DFT results

Q: What does r2SCAN give for Hf1 Ni4 Ti1 [F-43m]?
A: The ε2^inter(3 eV) is 15 and the ε2^inter(5 eV) is 6.5.

Task: estimate the r2SCAN result for In1 Mg2 Pd2 [P4/mbm].
Answer: ε1 at 633 nm -15 and imaginary permittivity ε″ at 633 nm 11

Task: estimate the r2SCAN+D3(BJ) result for Ga5 In3 S3 Se5 [P3m1] (biaxially strained by -1.5% in the (0001) plane).
Answer: theoretical min. direct gap 1.573 eV

Q: What does r2SCAN and r2SCAN+U give for Ni1 O6 Sr1 Te1 [P312]?
A: The ordinary refractive index is 2.342 and the index of refraction for c-polarized light is 1.810.

Q: What does r2SCAN give for Al1 Ga1 P2 Se4 Te4 [P1] (-0.5% [100] uniaxial strain) (remark: doubtful)?
A: The harmonic mean of the directional hole effective masses is 0.512 m_e.

Q: What does r2SCAN give for C1 Mn1 Si2 W1 Y2 [Cm]?
A: The EFG Vzz (C) is -2.95 ×10²¹ V/m² and the ηQ(C) is 0.42.

Task: estimate the r2SCAN+rVV10 result for C4H8Br2CdN8 [P21/c].
Answer: EFG Vzz (Cd) -5.86 ×10²¹ V/m², ηQ(Cd) 0.21, EFG Vzz (Br) -13.6 ×10²¹ V/m², ηQ(Br) 0.29, Br quadrupolar coupling magnitude 101 MHz and highest zero-field quadrupole resonance frequency of the Br nuclei 51.4 MHz

Task: estimate the r2SCAN result for B1 Bi2 Ti6 [P-62m].
Answer: unscreened Drude plasma frequency ħω_p 1.51 eV, lowest of the three principal unscreened plasma energies 1.11 eV, lowest-energy plasmon 17.82 eV, −ε1/ε2 at 633 nm 0.07, solar absorptance of an opaque sample 46 % and T_lum (film thickness 10 nm) 30 %

Q: What does r2SCAN+U shifted to the HSE06 gap give for Br4 I2 Tl2 U1 [C2/m]?
A: The direct absorption onset at α = 1 μm⁻¹ is 3.20 eV, the theoretical absorption onset energy minus bandgap is 0.51 eV, the direct absorption onset at α = 10 μm⁻¹ is 4.54 eV, the α_dir(589 nm) is 0.00 per μm and the ideal solar cell efficiency for a 0.5 μm thick absorber with direct absorption only is 3.2 %.

Q: What does HSE03 give for the (110) facet of Au2 Ir1 Mg3 [P4/mmm] (11.0 Å thick film) (remark: doubtful: it includes the strain energy of another functional's geometry)?
A: The surface energy per unit area is 1.25 J/m^2.

Q: What does r2SCAN with HSE06 band edges give for Dy on Li's site in Li8Ta2O9 [P-1] (site 2i at 0.29 0.63 0.05, in the growth that favours it most) (remark: further charges may be stable)?
A: The ΔHf (EF = E_VBM + Eg/2) is -1.04 eV.

Task: estimate the r2SCAN+rVV10 result for non-crystalline Sn18.5Al10.9Ga6.9O63.7 (remark: a learned potential made the glass).
Answer: material density 5.56 g/cm^3